Calculated properties

monoclinic cesium rubidium molybdenum selenide (CsRbMoSe$_{4}$) [#11] by r²SCAN+rVV10 => ΔE$_{f}$ -1.01 eV atom⁻¹
rock-salt LiI by r²SCAN+rVV10 => ΔE$_{f}$ -1.36 eV atom⁻¹; vs measured: formation enthalpy -271.1 kJ/mol (NaCl type, 298 K)
orthorhombic potassium silver oxide (KAgO$_{2}$) [#47] by RPA@r²SCAN => ΔE$_{f}$ -0.74 eV atom⁻¹
Sr6CuN [C2/m] by GGA-PBEsol => ΔE$_{f}$ -0.17 eV atom⁻¹
hexagonal Rh$_{4}$CuAl$_{5}$ intermetallic [#187] by GGA-PBEsol => ΔE$_{f}$ -0.65 eV atom⁻¹
orthorhombic Ti$_{3}$VSiC$_{2}$ [#63] by vdW-DF3-opt2 => ΔE$_{f}$ -0.82 eV atom⁻¹
Fe3CoB3 [Cmcm] by r²SCAN => ΔE$_{f}$ -0.17 eV atom⁻¹
rhombohedral B$_{13}$C$_{2}$ by r²SCAN => ΔE$_{f}$ -0.09 eV atom⁻¹
trigonal NaGaSbH [#156] by SevenNet-l3i5+D3(BJ) (machine-learned potential) => ΔE$_{f}$ -0.22 eV atom⁻¹
CaLaPd2In4 [Amm2] by r²SCAN => ΔE$_{f}$ -0.75 eV atom⁻¹
K2TlVO4 [Pmmn] by r²SCAN => ΔE$_{f}$ -2.15 eV atom⁻¹
cubic gallium niobium oxide (GaNbO$_{4}$) [#216] by optB86b-vdW => ΔE$_{f}$ -2.37 eV atom⁻¹
triclinic TlHP$_{2}$O$_{6}$ [#2] by r²SCAN => ΔE$_{f}$ -1.94 eV atom⁻¹
orthorhombic cobalt tungsten nitride (CoWN$_{2}$) [#63] by r²SCAN => ΔE$_{f}$ -0.24 eV atom⁻¹
triclinic C$_{3}$S$_{8}$ [#2] by rev-vdW-DF2 => ΔE$_{f}$ 0.11 eV atom⁻¹
triclinic B$_{6}$N$_{2}$P$_{2}$SbAs [#1] by r²SCAN-L (remark: doubtful: it includes the strain energy of another functional's geometry) => ΔE$_{f}$ -0.16 eV atom⁻¹
orthorhombic Ba$_{3}$Zn$_{2}$Sn$_{3}$ intermetallic [#63] by r²SCAN => ΔE$_{f}$ -0.61 eV atom⁻¹
hexagonal manganese zinc germanide (Mn$_{6}$ZnGe) [#187] by GGA-PBEsol => ΔE$_{f}$ 0.04 eV atom⁻¹
RuNi3Rh3Al [R3m] by RPA@r²SCAN => ΔE$_{f}$ -0.09 eV atom⁻¹
monoclinic sodium iron ruthenium oxide (Na$_{2}$FeRuO$_{6}$) [#14] by r²SCAN+U => ΔE$_{f}$ -1.41 eV atom⁻¹
Si2GeSn [Cm] by HSE06 => ΔE$_{f}$ 0.39 eV atom⁻¹
ScAgNiGa [P-3m1] by r²SCAN => ΔE$_{f}$ -0.41 eV atom⁻¹
monoclinic BiAsO$_{3}$ [#4] by r²SCAN+D4 => ΔE$_{f}$ -1.37 eV atom⁻¹
V4FeRh [P4/mmm] by r²SCAN => ΔE$_{f}$ -0.21 eV atom⁻¹